Ti5Bi4 (space group I4/m)
functional: DFT (r2SCAN)
states at the Fermi level per eV per atom of its element (Ti 3d): 0.82
states at the Fermi level per eV per atom of its element (Bi 6s): 0.007
states at the Fermi level per eV per atom of its element (Bi 6p): 0.11

La5AgSe8 (space group I-4)
functional: r2SCAN+rVV10 and r2SCAN
strongest Raman line: 151 cm-1
strongest Raman line percent of area: 15
strongest Raman line efficiency: 400 ×10⁻⁹ per cm per sr
total Raman efficiency: 2700 ×10⁻⁹ per cm per sr
mean electronic permittivity: 8.55

Sr2LaMg (space group P4mm)
functional: DFT (r2SCAN)
site moments (La): 0.36 μB

Pd4Se(001) [P-421c]/Nb(100) [Im-3m]
functional: r2SCAN+rVV10
work of separation: 5.38 J/m²
shortest distance across: 2.62 Å
contact potential: 1.11 eV